| Crystal | Symmetry | System | Functional | Remark | Result |
|---|---|---|---|---|---|
| MgSn(BO3)2 | R-3, rhombohedral | - | GW (G0W0 from r2SCAN) | - | calculated direct band gap 7.11 eV; quasiparticle weight at the valence band maximum 0.80; Z_CBM 0.85; calculated band gap with SOC 7.04 eV; calculated lowest direct bandgap including spin-orbit interaction 7.10 eV |
| SrCaCu10 | Pmmm | - | DFT (r2SCAN) | - | magnitude of C_Q(Ca) 2.66 MHz; Ca NQR frequency ν_NQR (highest line) 0.570 MHz |
| AlHS | Pnnm, orthorhombic | - | r2SCAN+D4 | - | calculated density 1.94 g cm⁻³; energy above the convex hull of competing phases 41 meV/atom |
| ZrW2S5Se | Cm, monoclinic | at 1.5 GPa | SCAN+rVV10 | - | calculated bandgap energy 0.00 eV |
| PtPdAgGa | P4mm, tetragonal | - | DFT-PBEsol | without LO-TO splitting | highest optical phonon frequency at Γ 225 cm⁻¹ |
| Ca3Bi2F | Pnma, orthorhombic | - | r2SCAN+rVV10 | - | ΔE_f -1.81 eV atom⁻¹ |
| Si20.3Mg16.7Ti2.8O54.8N5.4 glass | - | - | a learned potential | - | mass density (ρ) 2.711 g cm⁻³; atomic density 79.176 atoms/nm³; mean coordination of the cations 4.405 |
| RbPb2MoF8 | P2/m | - | r2SCAN+U shifted to the HSE06 gap | - | energy at which direct absorption first reaches 1 per micrometre 3.89 eV; calculated offset of the absorption onset above the band gap 0.46 eV; energy at which direct absorption first reaches 10 per micrometre 5.46 eV; absorption coefficient at 589 nm from direct transitions 0.00 per μm; ideal solar cell efficiency for a 0.5 μm thick absorber with direct absorption only 0.3 % |